Simulation summary

- monoclinic CdSnO3 in P2_1/m: MACE-MPA-0 (machine-learned potential) (remark: without LO-TO splitting) maximum zone-center phonon frequency (no LO-TO splitting) 623 1/cm
- KSrCuBr4 in P21/m: r²SCAN+rVV10 density of states effective mass for electrons 0.35 m0, 300 K effective density of conduction-band states N_C 5.1e+18 cm^-3, gap to the next-higher conduction band 1.25 eV, hole effective mass m_p* 3.1 m0, hole density-of-states effective mass 5.6 m0, valence-band effective DOS at 300 K 3.3e+20 cm^-3
- orthorhombic BaGeO3, Ba vacancy diffusion, ion charge: 2, path: the easiest: HSE06 on a learned potential's paths diffusion barrier 0.99 eV
- rhombohedral MgSb2Te4 in R-3m: r²SCAN+rVV10 heat of formation -0.37 eV atom⁻¹